{"formula": "Fe2P2O7 (iron(II) diphosphate)", "sg": "P21/c", "xc": "HSE06 hybrid DFT", "remark": "other calculations of this phase find no net moment", "total spin moment [μB/formula unit]": 8.00}
{"formula": "CsMgAs", "sg": "P4/nmm", "xc": "r2SCAN+rVV10", "total spin moment [μB/formula unit]": 0.00}
{"formula": "CsPbPS4", "sg": "Pnma", "xc": "r2SCAN meta-GGA", "total spin moment [μB/formula unit]": 0.00}
{"formula": "Co2Cu2InAl", "sg": "P-6m2", "xc": "AM05", "remark": "another spin order may be lower", "total spin moment [μB/formula unit]": 1.86}